Simulation summary

- indium gallium gold sulfide (InGaAu2S6) in P1: DFT (PBE) unit-cell volume 236.1 Å³, number of formula units Z 1
- honeycomb Li2IrO3: rev-vdW-DF2 unit-cell volume (24 atoms) 218.9 Å³
- molybdenum chromium carbide (Mo2Cr2C3) in C2/m: SevenNet-l3i5 (machine-learned potential) unit-cell volume 152.8 Å³, number of formula units Z 2, volume per atom 10.92 Å³
- InGa3N2As2 in Fmm2: PET-OMat-S (machine-learned potential) unit-cell volume (32 atoms) 584.8 Å³
- chalcopyrite CdGeAs2: AM05 unit-cell volume 404.6 Å³, number of atoms in the cell 16
- AlGaP2Te4Se4 in P1: r2SCAN meta-GGA unit-cell volume 367.0 Å³, number of atoms in the cell 12
- cesium antimonide (Cs3Sb7) in R-3: r²SCAN+rVV10 unit-cell volume (hexagonal axes) 2637 Å³, number of atoms in the cell 60
- RbVCl6 in C2/m: DFT (PBEsol) unit-cell volume (Z = 2) 442.2 Å³
- ScFeGa5 in P4/mmm: DFT (PBEsol) unit-cell volume 109.5 Å³, number of atoms in the cell 7
- Sn3Ge5Pb6 in Cm: r2SCAN meta-GGA unit-cell volume 929.6 Å³, number of atoms in the cell 28, volume per atom 33.20 Å³
- MoPd3 intermetallic in Pmmn: r2SCAN meta-GGA unit-cell volume (Z = 2) 118.5 Å³
- Hf4Ge6SbTe in Amm2: r²SCAN+rVV10 unit-cell volume (24 atoms) 459.4 Å³, volume per atom 19.14 Å³
- ScAg2Zn intermetallic in Fm-3m: mBEEF unit-cell volume (Z = 4) 280.6 Å³
- PtAlSi in F-43m: PBEsol+SOC unit-cell volume (12 atoms) 194.0 Å³
- PbCdOCl2 in P2_1/m: r2SCAN meta-GGA unit-cell volume 247.2 Å³, number of formula units Z 2
- niobium oxide (Nb4O5) in P4_2/nmc: BEEF-vdW unit-cell volume 218.3 Å³, number of formula units Z 2